| crystal | space group | functional | total spin moment [μB/formula unit] |
|---|---|---|---|
| Ir5VTi6 | Immm | r2SCAN | 0.00 |
| Cu3CsSe3 | P63/mcm | r2SCAN+rVV10 | 0.00 |
| BaCoRuSb2 | I-4m2 | PBEsol | 0.00 |
| tetragonal TiCaO3 | I4/mcm | rev-vdW-DF2 | 0.00 |
| ScPtIn | P-62m | PBE | 0.00 |
| Rb3ZnF7 | P4/mbm | r2SCAN | 2.00 |
| Pt2Bi2O7 pyrochlore | - | r2SCAN | 0.00 |
| MgAl2S4 | R-3m | r2SCAN+rVV10 | 0.00 |